1. trigonal Cu₅Zn₃FeS₉ [#157]: r2SCAN magnetic moment 3.71 μB per formula unit
2. tetragonal Zn₂SnSiP₄ [#82]: HSE06+D3 magnetic moment per formula unit 0.00 μB